First-principles data

compound & symmetry & system & functional & electron mobility at 300 K (mean over directions) [cm²/(V s)] & electron mobility at 300 K (in the strained plane, on average) [cm²/(V s)] & electron mobility at 300 K (normal to the strained plane) [cm²/(V s)] & hole mobility at 300 K (mean over directions) [cm²/(V s)] & hole mobility at 300 K (in the strained plane, on average) [cm²/(V s)] & hole mobility at 300 K (normal to the strained plane) [cm²/(V s)] \\
\hline
InAlPSb & Pmm2, No. 25 & -2% biaxial strain in the (001) plane & PBEsol on HSE06 bands + spin-orbit coupling & 1251 & 1228 & 1297 & 446.2 & 523.3 & 291.9 \\